Calculated properties

According to MACE-MPA-0 (machine-learned potential), PdPt5Ge3 in Amm2, #38 has a cell volume (Z = 2) of 283.0 Å³. According to SCAN, Zr3VCN3 in Amm2, #38 (remark: doubtful) has a cell volume of 185.7 Å³, a number of atoms in the cell of 16 and a volume per atom of 11.60 Å³. At the DFT (PBEsol) level, Nb11Mo in Cmmm, #65 shows a cell volume (Z = 2) of 415.0 Å³ and a volume per atom of 17.29 Å³. At the r2SCAN+U level, Ti2WO6 in P21/c, #14 shows a cell volume of 391.3 Å³ and a number of formula units Z of 4. At the DFT (PBEsol) level, TlAsSe2 in P21/c shows a cell volume (Z = 16) of 1686 Å³ and a volume per atom of 26.34 Å³. According to r2SCAN meta-GGA, SrNi4Ge3 in P4/mmm, #123 has a cell volume of 126.8 Å³ and a number of formula units Z of 1. According to DFT (PBEsol), In4AlAsP4 in R3m, #160 has a cell volume (hexagonal axes, 30 atoms) of 746.0 Å³ and a volume per atom of 24.87 Å³. At the r2SCAN+D3(BJ)-ATM level, MgPd2Ag in Fm-3m, #225 shows a cell volume of 250.6 Å³, a number of formula units Z of 4 and a volume per atom of 15.66 Å³. According to r2SCAN meta-GGA, BaMgSi in P4/nmm has a cell volume of 170.2 Å³ and a number of atoms in the cell of 6. At the SevenNet-l3i5 (machine-learned potential) level, Ta4InSnC2 in Amm2, #38 shows a cell volume (Z = 2) of 255.3 Å³. According to r2SCAN meta-GGA, Ru3OsGa4Al4 in C2, #5 has a cell volume of 332.4 Å³ and a number of formula units Z of 2. At the PBE+D3(BJ) level, Ca2CdSnF8 in P4mm, #99 shows a cell volume of 179.5 Å³ and a number of atoms in the cell of 12. According to r2SCAN meta-GGA, MoAsF6 in R-3, #148 has a cell volume (hexagonal axes) of 335.3 Å³, a number of atoms in the cell of 24 and a volume per atom of 13.97 Å³. At the r2SCAN meta-GGA level, Sr4ON2 in P2/m, #10 shows a cell volume of 657.4 Å³ and a number of formula units Z of 4. According to MACE-MPA-0 (machine-learned potential), HfCoNiSi2 in Cccm, #66 has a cell volume of 271.5 Å³, a number of formula units Z of 4 and a volume per atom of 13.57 Å³. According to DFT (PBEsol), Zn2GaIn3O8 in R-3m has a cell volume (hexagonal axes) of 510.5 Å³ and a number of atoms in the cell of 42.